Simulation summary

K2NaInBi2 [Ibam] was studied in r2SCAN+rVV10, where its E_hull equals 0.0 meV per atom, its cohesive energy E_c equals 2.30 eV per atom, its density equals 4.94 g/cc and its formation energy with SOC equals -0.511 eV per atom. Within DFT-r2SCAN, Dy2Hf2Mo7O28 [C2/c] (remark: 4f levels left out) is found to have an E_hull of 0.0 meV per atom, a density of 4.59 g/cc and a formation energy with SOC of -2.634 eV per atom.